DFT results

aluminum contact on germanium, Al(001) on Ge(001), with interstitial hydrogen at the interface, 1.55×10¹⁴ atoms/cm²
functional: HSE06
remark: an idealized interface; the same calculation in r2SCAN failed its lab check
energy of an interstitial in Ge away from the interface, relative to the main interface site: 1.31 eV
energy of an interstitial at the interface relative to the main interface site: 0.00 eV
ΔE_site (Al-substitutional, at interface, main interface site = 0): -0.07 eV
energy of an interstitial in Al away from the interface, relative to the main interface site: 0.30 eV

P-for-Si substitution at the abrupt interface of SiO2 with (110)-oriented Si, 1.59×10¹⁴ atoms/cm²
functional: r²SCAN
remark: a nearly equal site gives another shift; energies inside the oxide are probably several eV too high; an idealized interface; this method failed its lab check
site energy when replacing oxygen in the interior of SiO2, with the main interface site taken as zero: 0.95 eV

substitutional Se on the Ge site at the NiGe(101)/Ge(111) interface, 1.79×10¹⁴ atoms/cm²
functional: HSE06
remark: an idealized interface; the same calculation in r2SCAN failed its lab check
ΔE vs. main interface site (Ge site, Ge interior): 2.77 eV
ΔE (substituting for Ge in Ge atomic layer 3, relative to the main interface site): 2.08 eV
E(Ge site, 1st atomic layer of NiGe) − E(main interface site): 0.00 eV
site energy when replacing germanium in the interior of NiGe, with the main interface site taken as zero: 1.57 eV

H as an interstitial at the interface of TiN(001) on Si(001), 1.35×10¹⁴ per cm²
functional: r²SCAN
remark: the contact is strongly strained; an idealized interface; this method failed its lab check
energy of an interstitial in Si away from the interface, relative to the main interface site: 1.87 eV
energy of an interstitial at the interface relative to the main interface site: 0.00 eV
interstitial site energy in the bulk-like region of TiN, referenced to the main interfacial site: 2.47 eV